Simulation summary

| crystal | space group | functional | ΔE<sub>f</sub> [eV/atom] | experiment |
|---|---|---|---|---|
| CrV<sub>2</sub>O<sub>7</sub> | C2 | r2SCAN+U | -2.17 | - |
| PbLa<sub>2</sub>NiO<sub>6</sub> | P2<sub>1</sub>/c | r2SCAN | -2.41 | - |
| SeBr<sub>4</sub> (selenium tetrabromide) | I-43m | r2SCAN+rVV10 | -0.15 | SeBr4 (phase not stated): formation enthalpy -70 kJ/mol (298.15 K) |
| ThIn | Pm-3m | r2SCAN | -0.28 | - |
| Ba2ZnN2 | I4/mmm | r2SCAN+rVV10 | -0.66 | - |
| TiHfCAs | P4/mmm | PBE | -0.37 | - |
| Ba<sub>2</sub>Ca(BO<sub>3</sub>)<sub>2</sub> | R-3m | r2SCAN | -3.10 | - |
| BaPtH6 | R-3m, #166 | r2SCAN | -0.55 | - |
| NaCaBiSe<sub>3</sub> | Cc | r2SCAN+rVV10 | -1.33 | - |
| La<sub>2</sub>SbCl<sub>2</sub> | P-3m1 | vdW-DF3-opt2 | -1.94 | - |
| Cr<sub>3</sub>GeN | P-42<sub>1</sub>m | r2SCAN+rVV10 | -0.35 | - |
| K<sub>3</sub>Ba | Fm-3m | PBEsol | 0.14 | - |